lanthanum pentaphosphate (P2$_1$/c, #14), neutral P vacancy, lattice site 4e, (x, y, z) = (0.49, 0.0, 0.82), at the P-rich chemical potential | r2SCAN meta-GGA | unrelaxed formation energy: 15.73 eV
FeB-type YNi (Pnma, #62), neutral Y vacancy, Y-rich conditions | r2SCAN meta-GGA (remark: ends as Ni on Y's site beside a vacancy of Ni) | unrelaxed formation energy: 3.42 eV | change of net moment: 0.0 μB
CuInO(PO$_4$) (Pnma, #62), neutral Cu vacancy, Cu-rich conditions | r2SCAN meta-GGA | unrelaxed formation energy: 4.58 eV | change of net moment: 1 μB
tungsten dioxide (P4$_2$/mnm, #136), neutral O vacancy, O-rich conditions | r2SCAN+U | unrelaxed formation energy: 6.15 eV | change of net moment: 0.0 μB
alpha-copper(II) pyrophosphate (C2/c, #15), neutral O vacancy, 8f (0.16, 0.35, 0.12), under oxygen-rich growth conditions | r2SCAN meta-GGA | unrelaxed formation energy: 4.46 eV | change of net moment: 0.0 μB
Ti$_3$NbN$_4$ (Pm-3m, #221), neutral Nb vacancy, Nb-rich conditions | r2SCAN meta-GGA | unrelaxed formation energy: 2.29 eV | change of net moment: 0.0 μB
AgS2O6F2 (P21/c), neutral O vacancy, site 4e at 0.15 0.12 0.91, O-rich | r2SCAN meta-GGA | unrelaxed formation energy: 2.46 eV | change of net moment: -2 μB
La3BiO3 (C2/m), neutral O vacancy, site 4i at 0.34 0 0.99, O-rich | r2SCAN meta-GGA | unrelaxed formation energy: 6.73 eV | change of net moment: 0.0 μB
TiNiP (Pnma, #62), neutral P vacancy, P-rich conditions | r2SCAN meta-GGA | unrelaxed formation energy: 3.96 eV
MoAl$_{12}$ (Im-3, #204), neutral Mo vacancy, Mo-rich conditions | r2SCAN meta-GGA | unrelaxed formation energy: 2.73 eV | change of net moment: 0.0 μB
Rb$_2$KHoF$_6$ (P2$_1$/c, #14), neutral F vacancy, lattice site 4e, (x, y, z) = (0.27, 0.74, 0.45), at the F-rich chemical potential | r2SCAN meta-GGA | unrelaxed formation energy: 6.78 eV | change of net moment without 4f moments: 1 μB
filled β-Mn-type Mo$_3$Pd$_2$N, neutral Pd vacancy, Pd-rich conditions | r2SCAN meta-GGA | unrelaxed formation energy: 2.26 eV | change of net moment: 0.0 μB
In(TeO3)F (P21/c), neutral O vacancy, site 4e at 0.27 0.57 0.36, O-rich | r2SCAN+rVV10 | unrelaxed formation energy: 4.10 eV | change of net moment: 0.0 μB
AgCuIn$_2$S$_4$ (I-4, #82), neutral Cu vacancy, Cu-rich conditions | r2SCAN meta-GGA | unrelaxed formation energy: 0.95 eV
barium vanadium sulfide (Cc, #9), neutral vanadium vacancy, V-rich conditions | r2SCAN meta-GGA | unrelaxed formation energy: 6.48 eV | change of net moment: -3 μB
CaFe2O4-type calcium gallate, neutral Ga vacancy, Wyckoff 4c, x = 0.06, y = 0.25, z = 0.39, gallium-rich | r2SCAN meta-GGA | unrelaxed formation energy: 10.57 eV